{"compound": "Na2ZnSnTe4", "space_group": "#82", "method": "GAM", "volume per atom [Å3/atom]": 39}